Computed values

At the DFT-r2SCAN level, Te4O11F2 in C2221 shows a conventional cell volume of 762.3 Å³ and a number of atoms in the cell of 68. At the WC level, the Ca-Zn-Ga compound CaZnGa3 in I-4m2 shows a conventional cell volume (10 atoms) of 189.0 Å³. According to DFT-PBEsol, the Au-Cu-Zn compound AuCu2Zn in I4/mmm has a conventional cell volume of 106.7 Å³ and a number of atoms in the cell of 8. At the DFT-PBEsol level, ScSbTe in P4/nmm shows a conventional cell volume of 147.2 Å³ and a number of formula units Z of 2. According to DFT-PBEsol, Ti2WB2 (titanium tungsten boride) in P4/mbm has a conventional cell volume (Z = 2) of 112.6 Å³. At the DFT-HSE06 level, Al2SiTe in I-42d shows a conventional cell volume of 422.1 Å³ and a number of atoms in the cell of 16. According to DFT-r2SCAN, SnW3O8 (tin tungsten oxide) in Immm has a conventional cell volume (Z = 2) of 275.3 Å³ and a volume per atom of 11.47 Å³. According to PBE+D3(BJ), SnMoS2Se2 in P3m1 has a conventional cell volume (Z = 1) of 124.2 Å³. According to DFT-r2SCAN, Rb4HgC16 (rubidium mercury carbide) in P-3m1 has a conventional cell volume of 462.2 Å³ and a number of atoms in the cell of 21. At the DFT-r2SCAN level, PrTiN2 (praseodymium titanium nitride) in R-3m shows a conventional cell volume (hexagonal axes, Z = 3) of 154.3 Å³ and a volume per atom of 12.86 Å³. At the r2SCANh level, Pb3W2O9 in R-3c shows a conventional cell volume (hexagonal axes) of 1210 Å³ and a number of atoms in the cell of 84. According to r2SCAN+D3(BJ), W2Mo2S7Se in P3m1 has a conventional cell volume of 218.8 Å³ and a number of atoms in the cell of 12. According to DFT-r2SCAN, Ta5W4Al in P4/mmm has a conventional cell volume (10 atoms) of 167.8 Å³ and a volume per atom of 16.78 Å³. According to DFT-PBE, Cs2PtO2 in Cmcm has a conventional cell volume of 520.2 Å³ and a number of formula units Z of 4. At the r2SCAN+D3(BJ) level, CdZnSSe in R3m shows a conventional cell volume (hexagonal axes, 12 atoms) of 282.8 Å³. According to DFT-r2SCAN, Ta3B2N in Cmmm has a conventional cell volume of 134.2 Å³, a number of formula units Z of 2 and a volume per atom of 11.18 Å³. At the DFT-r2SCAN level, RbHg2AlTe4 (rubidium mercury aluminum telluride) in I222 shows a conventional cell volume of 610.0 Å³ and a number of formula units Z of 2. According to DFT-r2SCAN, Cs2S2O6 (caesium dithionate) in P63mc has a conventional cell volume of 407.8 Å³ and a number of formula units Z of 2. According to r2SCAN+D3(BJ)-ATM, Ta2SiP in P4mm has a conventional cell volume (Z = 1) of 61.48 Å³. At the mBEEF level, Nb2C (niobium hemicarbide) in P-3m1 shows a conventional cell volume of 41.58 Å³ and a number of atoms in the cell of 3. According to DFT-r2SCAN, the Y-Ru-Co-Ga compound YRuCo2Ga4 in R-3m has a conventional cell volume (hexagonal axes) of 367.6 Å³ and a number of formula units Z of 3. At the DFT-r2SCAN level, the Al-Ga compound AlGa in Cm shows a conventional cell volume of 530.6 Å³ and a number of formula units Z of 12. According to DFT-r2SCAN, the La-Au compound LaAu2 in P6/mmm has a conventional cell volume of 72.87 Å³ and a number of formula units Z of 1. At the DFT-PBE level, Mg2MnCo in P63cm shows a conventional cell volume (24 atoms) of 386.2 Å³ and a volume per atom of 16.09 Å³. According to DFT-PBEsol, the Ru-Co compound Ru7Co in Amm2 has a conventional cell volume of 207.1 Å³ and a number of formula units Z of 2. At the WC level, Cd3ZnSe4 in P3m1 shows a conventional cell volume of 216.4 Å³ and a number of formula units Z of 1. According to DFT-r2SCAN, SrCuBiSe3 (strontium copper bismuth selenide) in P21/m has a conventional cell volume (12 atoms) of 318.9 Å³. At the DFT-PBEsol level, Cs2TaVCl12 (cesium tantalum vanadium chloride) in P2/m shows a conventional cell volume of 489.9 Å³ and a number of atoms in the cell of 16. According to DFT-r2SCAN, Cd4ZnTe5 in I-4 has a conventional cell volume (20 atoms) of 674.6 Å³. At the PET-MAD-S 1.6 (machine-learned potential) level, TaW4Cr4 in I4/mmm shows a conventional cell volume (Z = 2) of 256.2 Å³. At the DFT-PBEsol level, andalusite-type Al2GeO5 shows a conventional cell volume (Z = 4) of 364.2 Å³. At the DFT-r2SCAN level, Hg2CuSbS4 in I-42m shows a conventional cell volume (Z = 2) of 394.9 Å³.